Calculations on InGa7N8 [Cm] with r2SCAN yield a conventional cell volume of 379.5 Å³ and a number of formula units Z of 2.